{"formula": "AgCu₃Y₄", "sg": "No. 47", "xc": "r²SCAN", "E_hull [meV atom⁻¹]": 25, "E_coh [eV/atom]": 4.12, "electronic density of states at the Fermi level N(EF) [per eV per atom]": 0.54, "unrenormalised electronic heat capacity coefficient [mJ/(mol K²)]": 10.24, "volumetric mass density [g/cc]": 6.30}
{"formula": "HfP₄ScZr₂", "sg": "No. 10", "xc": "r²SCAN", "E_hull [meV atom⁻¹]": 29, "E_coh [eV/atom]": 5.96, "electronic density of states at the Fermi level N(EF) [per eV per atom]": 0.40, "unrenormalised electronic heat capacity coefficient [mJ/(mol K²)]": 7.44, "volumetric mass density [g/cc]": 5.99, "energy of formation including the spin-orbit interaction [eV/atom]": -1.541}
{"formula": "NbNi₃Pt₄", "sg": "No. 139", "xc": "r²SCAN", "E_hull [meV atom⁻¹]": 41, "E_coh [eV/atom]": 5.75, "electronic density of states at the Fermi level N(EF) [per eV per atom]": 0.69, "unrenormalised electronic heat capacity coefficient [mJ/(mol K²)]": 12.96, "volumetric mass density [g/cc]": 15.73, "energy of formation including the spin-orbit interaction [eV/atom]": -0.358}
{"formula": "LaSc₂Se₄", "sg": "No. 63", "xc": "r²SCAN", "E_hull [meV atom⁻¹]": 8, "E_coh [eV/atom]": 5.25, "electronic density of states at the Fermi level N(EF) [per eV per atom]": 0.38, "unrenormalised electronic heat capacity coefficient [mJ/(mol K²)]": 6.30, "volumetric mass density [g/cc]": 5.32}
{"formula": "Cu₃O₂Se₂Sr₂", "sg": "No. 139", "xc": "r²SCAN", "E_hull [meV atom⁻¹]": 0.0, "E_coh [eV/atom]": 4.37, "electronic density of states at the Fermi level N(EF) [per eV per atom]": 0.20, "unrenormalised electronic heat capacity coefficient [mJ/(mol K²)]": 4.32, "volumetric mass density [g/cc]": 6.15}
{"formula": "La2IrCu3Ga4", "sg": "P-4m2", "xc": "r²SCAN", "E_hull [meV atom⁻¹]": 35, "E_coh [eV/atom]": 4.35, "electronic density of states at the Fermi level N(EF) [per eV per atom]": 0.56, "unrenormalised electronic heat capacity coefficient [mJ/(mol K²)]": 13.3, "volumetric mass density [g/cc]": 8.47, "energy of formation including the spin-orbit interaction [eV/atom]": -0.545}
{"formula": "CoSn₂Zr₆", "sg": "No. 189", "xc": "r²SCAN", "E_hull [meV atom⁻¹]": 0.0, "E_coh [eV/atom]": 5.49, "electronic density of states at the Fermi level N(EF) [per eV per atom]": 0.91, "unrenormalised electronic heat capacity coefficient [mJ/(mol K²)]": 19.26, "volumetric mass density [g/cc]": 7.27, "energy of formation including the spin-orbit interaction [eV/atom]": -0.448}
{"formula": "La3Al2Ge2", "sg": "C2/m", "xc": "r²SCAN", "E_hull [meV atom⁻¹]": 50, "E_coh [eV/atom]": 4.58, "electronic density of states at the Fermi level N(EF) [per eV per atom]": 0.51, "unrenormalised electronic heat capacity coefficient [mJ/(mol K²)]": 8.40, "volumetric mass density [g/cc]": 5.48}
{"formula": "Hg₃La₄Ni₂", "sg": "No. 10", "xc": "r²SCAN", "E_hull [meV atom⁻¹]": 0.0, "E_coh [eV/atom]": 3.43, "electronic density of states at the Fermi level N(EF) [per eV per atom]": 0.68, "unrenormalised electronic heat capacity coefficient [mJ/(mol K²)]": 14.49, "volumetric mass density [g/cc]": 9.25, "energy of formation including the spin-orbit interaction [eV/atom]": -0.539}
{"formula": "YIrGa", "sg": "Pnma", "xc": "r²SCAN", "E_hull [meV atom⁻¹]": 0.0, "E_coh [eV/atom]": 5.64, "electronic density of states at the Fermi level N(EF) [per eV per atom]": 0.54, "unrenormalised electronic heat capacity coefficient [mJ/(mol K²)]": 3.84, "volumetric mass density [g/cc]": 10.25, "energy of formation including the spin-orbit interaction [eV/atom]": -0.931}
{"formula": "CaCu₃Pd₂", "sg": "No. 191", "xc": "r²SCAN", "E_hull [meV atom⁻¹]": 9, "E_coh [eV/atom]": 4.01, "electronic density of states at the Fermi level N(EF) [per eV per atom]": 0.30, "unrenormalised electronic heat capacity coefficient [mJ/(mol K²)]": 4.20, "volumetric mass density [g/cc]": 7.72}
{"formula": "Ce₃I₃Ir", "sg": "No. 214", "xc": "r2SCAN+rVV10", "E_hull [meV atom⁻¹]": 0.0, "E_coh [eV/atom]": 4.88, "electronic density of states at the Fermi level N(EF) [per eV per atom]": 0.19, "unrenormalised electronic heat capacity coefficient [mJ/(mol K²)]": 3.08, "volumetric mass density [g/cc]": 6.90}
{"formula": "Mo₂Ti", "sg": "No. 69", "xc": "r²SCAN", "E_hull [meV atom⁻¹]": 89, "E_coh [eV/atom]": 5.37, "electronic density of states at the Fermi level N(EF) [per eV per atom]": 0.96, "unrenormalised electronic heat capacity coefficient [mJ/(mol K²)]": 6.78, "volumetric mass density [g/cc]": 8.41}
{"formula": "In₂NbS₆Ta₂", "sg": "No. 155", "xc": "r²SCAN", "E_hull [meV atom⁻¹]": 2, "E_coh [eV/atom]": 5.17, "electronic density of states at the Fermi level N(EF) [per eV per atom]": 0.25, "unrenormalised electronic heat capacity coefficient [mJ/(mol K²)]": 6.4, "volumetric mass density [g/cc]": 5.89, "energy of formation including the spin-orbit interaction [eV/atom]": -1.081}
{"formula": "Al₄Gd₂Ge₂Pt", "sg": "No. 139", "xc": "r²SCAN", "E_hull [meV atom⁻¹]": 0.0, "E_coh [eV/atom]": 4.80, "electronic density of states at the Fermi level N(EF) [per eV per atom]": 0.34, "unrenormalised electronic heat capacity coefficient [mJ/(mol K²)]": 7.20, "volumetric mass density [g/cc]": 7.23, "energy of formation including the spin-orbit interaction [eV/atom]": -0.820}
{"formula": "CrCuTe₄", "sg": "No. 12", "xc": "r2SCAN+rVV10", "E_hull [meV atom⁻¹]": 54, "E_coh [eV/atom]": 3.17, "electronic density of states at the Fermi level N(EF) [per eV per atom]": 0.23, "unrenormalised electronic heat capacity coefficient [mJ/(mol K²)]": 3.30, "volumetric mass density [g/cc]": 6.80, "energy of formation including the spin-orbit interaction [eV/atom]": -0.182}